According to r2SCAN, Ca<sub>2</sub>YMgSe<sub>4</sub> (P2/m) has an optical absorption per unit volume of a small spherical particle in water between 400 and 700 nm of 2.9 μm²/μm³ and an optical absorption per unit volume of a small spherical particle in water between 700 and 1350 nm of 21 μm²/μm³.